compound & symmetry & method & m*/m$_{DFT}$ from DMFT & Sommerfeld coefficient γ per formula unit from DMFT [mJ/(mol K²)] & largest single-axis instantaneous local moment from dynamical mean-field theory [Bohr magnetons] & largest long-lived local moment along one axis in paramagnetic DMFT [Bohr magnetons] & DMFT bandgap E$_g$ in the PM phase [eV] \\
\hline
Nb$_5$LaBa$_2$O$_{15}$ & P4/mbm & PBEsol+DMFT at 600 K, paramagnetic & 1.15 & 13.2 & 1.40 & 0.12 & 0.0 \\